r2SCAN+rVV10 with HSE06 band edges run on bcc V(100) contact to trigonal Te(101̄0) (remark: this method failed a lab check: a barrier's change between two metals on one substrate) finished: Schottky barrier to the conduction band = 0.30 eV, Schottky barrier to the valence band = 0.11 eV
r2SCAN with HSE06 band edges run on CuGa₂ contact on Si(111) (remark: this method failed its lab check) finished: Schottky barrier to the conduction band = 0.70 eV, Schottky barrier to the valence band = 0.42 eV
r2SCAN+rVV10 with HSE06 band edges run on trigonal SiTe₂(011̄1) contact to orthorhombic SrCaSi(101) (remark: this method failed a lab check: a barrier's change between two metals on one substrate) finished: Schottky barrier to the conduction band = 0.596 eV, Schottky barrier to the valence band = 0.245 eV
r2SCAN+rVV10 with HSE06 band edges run on L10 MnPt(001) contact to orthorhombic BaTiO₃(100) (remark: this method failed a lab check: a barrier's change between two metals on one substrate) finished: Schottky barrier to the conduction band = 0.35 eV, Schottky barrier to the valence band = 3.17 eV
r2SCAN+rVV10 with HSE06 band edges run on phosphorene monolayer on a Pd(100) electrode (remark: this method failed a lab check: a barrier's change between two contacts, against spectra) finished: Schottky barrier to the conduction band = 0.49 eV, Schottky barrier to the valence band = 1.027 eV
r2SCAN with HSE06 band edges run on RhBi contact on AlGaN₂(0001) (remark: this method failed its lab check) finished: Schottky barrier to the conduction band = 1.14 eV, Schottky barrier to the valence band = 3.05 eV
r2SCAN with HSE06 band edges run on Bi on InAs(001) (remark: this method failed a lab check: a barrier's change between two contacts on one III–V crystal; this method failed a lab check: a barrier's change between two nitrides or other such compounds on Si or Ge) finished: Schottky barrier to the conduction band = -0.193 eV, Schottky barrier to the valence band = 0.442 eV
r2SCAN with HSE06 band edges run on YSn₃ contact on AlGaN₂(101̄0) (remark: this method failed its lab check) finished: Schottky barrier to the conduction band = 1.59 eV, Schottky barrier to the valence band = 2.60 eV